Simulation summary

tetragonal Zn3Pt12W [P4/mmm, #123] by r²SCAN => unit cell volume (Z = 1) 238.6 Å³, volume per atom 14.91 Å³
monoclinic LiAsO2 [P2_1/m, #11] by r2SCAN+D3(BJ) => unit cell volume (8 atoms) 101.4 Å³, volume per atom 12.68 Å³
cubic IrTi3 [Pm-3m, #221] by PBE => unit cell volume (4 atoms) 64.24 Å³, volume per atom 16.06 Å³
rhombohedral Ba4AsO6 [R-3c, #167] by HSE12s+SOC => unit cell volume (hexagonal axes, Z = 6) 1173 Å³, volume per atom 17.77 Å³
D022 Al3Nb by vdW-DF2 => unit cell volume (Z = 2) 132.4 Å³
rhombohedral Pd3AgSe6 [R3, #146] by r²SCAN => unit cell volume (hexagonal axes, 30 atoms) 630.9 Å³
tetragonal InPt6Fe [P4/mmm, #123] by PBEsol => unit cell volume (8 atoms) 121.1 Å³
tetragonal CoLaGe3 [I4mm, #107] by LAK => unit cell volume 193.1 Å³, number of atoms in the cell 10